Computed values

[r2SCAN+rVV10] Nb₅Se₄(110) [I4/m] grown on AuSn(10-10) [P6₃/mmc]: W_sep = 0.91 J m⁻², shortest interatomic distance across the interface = 2.84 Å, contact potential difference = -0.45 eV
[r²SCAN] CaNi₂Si₂ (I4/mmm): rms vibrational amplitude of calcium along a single axis at T = 0 K = 0.047 Å, rms vibrational amplitude of nickel along a single axis at T = 0 K = 0.043 Å, rms vibrational amplitude of silicon along a single axis at T = 0 K = 0.049 Å
[LDA] CaIn₂As₂ (P6₃/mmc): atomic volume = 25 Å³ per atom
[r²SCAN] UNH (R-3m): average QTAIM atomic volume of U = 18.2 Å³, average QTAIM atomic volume of N = 13.3 Å³, average QTAIM atomic volume of H = 7.8 Å³
[r2SCAN+SOC] orthorhombic distrontium germanide (Pnma), hole transport (remark: The undoped crystal's own electrons and holes change the coefficient by 10 μV/K or more up to 10¹⁸ per cm³ at 600 K and up to 10¹⁹ at 900 K, and the second set's often at heavier doping and lower temperature too. Those values, of which some even have their sign reversed, hang on the gap, and on giving electrons and holes the same relaxation time. r2SCAN usually makes a gap too narrow): Seebeck coefficient α for a doping density of 1e+18/cm³ at 900 K = -179 μV K⁻¹, Seebeck coefficient α for a doping density of 1e+19/cm³ at 900 K = 376 μV K⁻¹, Seebeck coefficient α for a doping density of 1e+20/cm³ at 900 K = 320 μV K⁻¹, Seebeck coefficient α for a doping density of 1e+21/cm³ at 900 K = 145 μV K⁻¹
[r²SCAN] ZrMn₄Ga₈ (I4/mmm): largest local moment = 2.77 μB, magnetization = 0.61 T, absolute spin polarisation at the Fermi level = 21 %, FM stabilisation energy against the most favourable competing order = 44 meV per magnetic atom
[r²SCAN] Sr2As6O11 (P1): highest polar longitudinal optical phonon frequency = 876 cm-1
[r²SCAN] potassium sesquioxide (Cc): magnetization = 0.14 T, P(E_F) = -100 %
[r2SCAN+rVV10 shifted to the HSE06 gap] BaSrMgSe3 (Pnma): RI at 589 nm (along a) = 2.35, index of refraction along b at a wavelength of 589 nm = 2.32, RI at 589 nm (along c) = 2.35
[RPA+ on HSE06's orbitals] stannic oxide, Alᵢ diffusion, rutile, charge state +3 (remark: this method missed its lab check): E_m along [0 0 1] = 0.23 eV
[r2SCAN+rVV10] C₆H₁₄ClGdN₁₀O₇ (P-1): total magnetic moment per atom = 0.2 μB/atom
[r2SCAN+U+rVV10] In2VBr5 (Fmm2): average Bader charge of In = 0.75 e, average Bader charge of V = 1.58 e, average Bader charge of Br = -0.62 e
[r²SCAN] ScZrRuCu (P4mm): unscreened free-electron (Drude) plasma energy = 4.80 eV, minimum unscreened plasma energy over polarizations = 4.60 eV, lowest plasmon excitation energy = 13.15 eV, solar absorptance at zero transmittance = 46 %, VLT (10 nm film) = 25 %, width of the energy range where the principal components of Re ε differ in sign = 0.00 eV
[r²SCAN] RbClF₄ (C2/c): formation energy = -1.5 eV/atom
[HSEsol] B1 yttrium monosulfide: formation energy = -2.3 eV/atom
[HSE06] K₂UI₄Br₂ (C2/m): computed E_gap = 2.7 eV
[r²SCAN] Zr₃Rh₂In₃ (P-62m): formation energy = -0.7 eV/atom
[r²SCAN] LaPtSb (F-43m): elastic shear modulus = 28 GPa, Young's modulus = 75 GPa
[r2SCAN+rVV10] Cu₂Pt(NH₃)₂(CN)₆ (P-3m1): mass density = 2.88 g/cm³
[r²SCAN] fluorite-type platinum dialuminide: rms vibrational amplitude of platinum along a single axis at T = 0 K = 0.031 Å, rms vibrational amplitude of aluminum along a single axis at T = 0 K = 0.051 Å
[r2SCAN+rVV10] PmHICl (R3m): atomic volume = 24 Å³ per atom
[r²SCAN] Ca3YZn4 (P4/mmm): average QTAIM atomic volume of Ca = 15.4 Å³, average QTAIM atomic volume of Y = 17.9 Å³, average QTAIM atomic volume of Zn = 31.8 Å³
[r²SCAN] Rb₂CaMgSb₂ (Ima2): energy relative to the P-4m2 ordering = 3.748 meV atom⁻¹
[r²SCAN] PrHg (Pm-3m): shortest Pr–Hg distance = 3.33 Å